Simulation summary

- GaBAs2 [R3m]: PBEsol unit cell volume (hexagonal axes) 217.9 Å³, number of atoms in the cell 12
- CaRe2O6 [Pmc21]: r²SCAN unit cell volume (Z = 2) 221.4 Å³
- rock-salt EuS: LAK unit cell volume (Z = 4) 211.3 Å³, volume per atom 26.41 Å³
- BiTaSe4 [P2/m]: LDA unit cell volume 145.7 Å³, number of formula units Z 1, volume per atom 24.29 Å³
- tetragonal KN3: r²SCAN unit cell volume 260.8 Å³, number of atoms in the cell 16
- S [P42/mnm]: r2SCAN+D3(BJ) (remark: doubtful) unit cell volume (4 atoms) 90.51 Å³
- AlIn2B3N6 [P31m]: PBEsol unit cell volume (Z = 1) 115.4 Å³
- Fe2Co2Ni [I4mm]: MEAM (force field) (remark: doubtful: the cell isn't fully relaxed) unit cell volume 114.1 Å³, number of atoms in the cell 10
- VMoNi4 [C2/m]: PET-OMat-S (machine-learned potential) unit cell volume (Z = 2) 142.2 Å³
- SnPtS4 [Imma]: r²SCAN unit cell volume 533.7 Å³, number of formula units Z 4
- ScOs3Be2Al6 [P6/mmm]: r²SCAN unit cell volume (Z = 1) 168.7 Å³
- PbTe [P63/mmc]: LDA unit cell volume (Z = 2) 130.6 Å³, volume per atom 32.64 Å³
- SnGe6C [Pm]: HSE06 unit cell volume 167.8 Å³, number of atoms in the cell 8
- K5NBr2 [P4/mmm]: PBE unit cell volume 277.6 Å³, number of atoms in the cell 8
- Sr2ZrTiO6 [P4/mmm]: rigid-ion Morse (force field) unit cell volume 133.2 Å³, number of formula units Z 1
- YScSeS [Pm]: PBEsol unit cell volume 161.3 Å³, number of formula units Z 2